{"formula": "KRbCo₂O₃", "sg": "R3̄m, #166", "xc": "vdW-DF-C09", "remark": "not the ground state", "magnetic moment [μB per formula unit]": 2.52}
{"formula": "La₂CoTiO₆", "sg": "P4/mmm, #123", "xc": "PW91+U", "remark": "another spin order may be lower", "total spin moment per formula unit [μB]": 2.74}
{"formula": "CsTi₄O₈", "sg": "C2/m, #12", "xc": "r2SCAN", "remark": "the magnetic order is undecided", "magnetic moment [μB/formula unit]": 1.00}
{"formula": "Ta₅Fe₅Ru₅Ga₃Al₂", "sg": "P4/nmm, #129", "xc": "r2SCAN", "remark": "the magnetic order is undecided", "net magnetic moment [μB/formula unit]": 0.58}
{"formula": "Cs₂NiFeO₄", "sg": "P2₁/c, #14", "xc": "r²SCAN+U", "total magnetic moment [μB per formula unit]": 0.00}
{"formula": "Mn₄FeOs", "sg": "Cmmm, #65", "xc": "r2SCAN", "remark": "the magnetic order is undecided", "total magnetization per formula unit [μB]": 0.00}
{"formula": "LuSbO4", "sg": "P2/c", "xc": "r2SCAN", "net magnetic moment [μB per formula unit]": 0.00}
{"formula": "D03 Fe₃Si", "xc": "r2SCAN", "net magnetic moment [μB per formula unit]": 6.59}
{"formula": "MgCoGe", "sg": "P4/nmm, #129", "xc": "r²SCAN+rVV10", "remark": "the magnetic order is undecided", "magnetic moment per formula unit [μB]": 0.00}
{"formula": "CuAuI₄", "sg": "C2/c, #15", "xc": "PBE", "net magnetic moment [μB/formula unit]": 0.00}
{"formula": "CrZnO2", "sg": "R-3m", "xc": "LDA", "remark": "another spin order may be lower", "net magnetic moment [μB/formula unit]": 2.59}
{"formula": "Cu₁₆Hg₇SnGe₈S₃₂", "sg": "Cm, #8", "xc": "r²SCANh", "total spin moment per formula unit [μB]": 0.00}
{"formula": "HfVS₄", "sg": "P4̄m2, #115", "xc": "vdW-DF", "remark": "another spin order may be lower", "total magnetic moment [μB/formula unit]": 1.09}
{"formula": "MoSe2", "sg": "Pa-3", "xc": "PBEsol", "remark": "another spin order may be lower", "total magnetic moment [μB/formula unit]": 1.84}
{"formula": "Sc₂MnSiN₄", "sg": "P6̄m2, #187", "xc": "SCAN", "remark": "another spin order may be lower", "magnetic moment per formula unit [μB]": 4.71}
{"formula": "ZrTa₂Fe₃", "sg": "P4/mmm, #123", "xc": "LDA (VWN)", "total magnetic moment [μB per formula unit]": 1.80}
{"formula": "Cu₂InAlTeS₃", "sg": "P1, #1", "xc": "r2SCAN", "magnetic moment [μB per formula unit]": 0.00}
{"formula": "CaThBi2", "sg": "P4/mmm", "xc": "r2SCAN", "total magnetization per formula unit [μB]": 0.00}
{"formula": "YMnFeO₄", "sg": "C2/m, #12", "xc": "r2SCAN", "magnetic moment per formula unit [μB]": 0.00}
{"formula": "Co2MnGe", "sg": "Fm-3m", "xc": "HSE06", "remark": "in its own antiferromagnetic order", "net moment per formula unit [μB]": 0.00}
{"formula": "Sr₃InMnO₆", "sg": "C2/c, #15", "xc": "r2SCAN", "remark": "another spin order may be lower", "magnetic moment [μB/formula unit]": 4.00}
{"formula": "ZnFeSi₂N₄", "sg": "P2₁, #4", "xc": "r2SCAN", "magnetic moment [μB/formula unit]": 0.00}
{"formula": "TiFePt₂", "sg": "P4/mmm, #123", "xc": "r2SCAN", "net magnetic moment [μB/formula unit]": 1.97}
{"formula": "PaFe₂B₆", "sg": "Immm, #71", "xc": "r2SCAN", "total magnetic moment per formula unit [μB]": 2.85}
{"formula": "KHoTi₂O₆", "sg": "Pmc2₁, #26", "xc": "PBEsol", "remark": "4f moments left out", "total magnetic moment [μB per formula unit]": 0.00}
{"formula": "Ir3Se8", "sg": "R-3", "xc": "optB86b-vdW", "total magnetic moment [μB/formula unit]": 0.00}
{"formula": "SrGaSnH", "sg": "P3m1, #156", "xc": "HSE06", "total spin moment [μB/formula unit]": 0.00}
{"formula": "CoIr₅", "sg": "P4/mmm, #123", "xc": "r²SCAN+rVV10", "remark": "another spin order may be lower", "magnetic moment per formula unit [μB]": 2.03}
{"formula": "Ru₂CoPt₄Cu", "sg": "P4/mmm, #123", "xc": "rVV10", "remark": "another spin order may be lower", "net moment per formula unit [μB]": 4.55}
{"formula": "MnF₃", "sg": "Pm3̄m, #221", "xc": "r²SCAN+SOC", "total magnetic moment [μB per formula unit]": 4.00}
{"formula": "Ta₂VCu", "sg": "P4₂/mmc, #131", "xc": "r²SCAN+D3(BJ)", "remark": "another spin order may be lower", "total spin moment [μB per formula unit]": 1.28}
{"formula": "Cs3Fe2Cl9", "sg": "R3m", "xc": "r²SCAN+rVV10", "total magnetization per formula unit [μB]": 0.00}